zirconia (ZrO2) (#12) by rigid-ion Morse (force field) => cell volume V 361.6 Å³, number of atoms in the cell 24
LiCu2P2 (I4/mmm) by MACE-MPA-0 (machine-learned potential) => cell volume V 145.6 Å³, number of formula units Z 2
Hf4O (#221) by MS-PBEl => cell volume V 89.32 Å³, number of formula units Z 1, volume per atom 17.86 Å³
InGa6As5Bi2 (Imm2) by PET-MAD-S 1.6 (machine-learned potential) => cell volume V (28 atoms) 729.1 Å³
Sc3PdGa3Ge2 (P-62m) by SevenNet-0 (machine-learned potential) => cell volume V 158.7 Å³, number of formula units Z 1
RbFeO6I (#149) by HSE06 hybrid DFT (remark: doubtful: two programs disagree under PBEsol) => cell volume V (Z = 1) 139.3 Å³
Ti3WCN2 (Imm2) by PET-OMAD-S (machine-learned potential) => cell volume V (14 atoms) 149.5 Å³, volume per atom 10.68 Å³
Sn2Zr3CGe4 (#44) by r2SCAN meta-GGA => cell volume V (20 atoms) 514.8 Å³
triiron phosphide (Fe3P) (#82) by r²SCAN0 => cell volume V 411.8 Å³, number of atoms in the cell 32
diamond cubic silicon (#227) by DFT-LDA => cell volume V 158.0 Å³, number of atoms in the cell 8
Cs3Pm2TmTe6 (#12) by r²SCAN+rVV10 => cell volume V (Z = 2) 951.6 Å³, volume per atom 39.65 Å³
Cu2ZrP2 (P-3m1) by MACE-MPA-0 (machine-learned potential) => cell volume V 77.68 Å³, number of formula units Z 1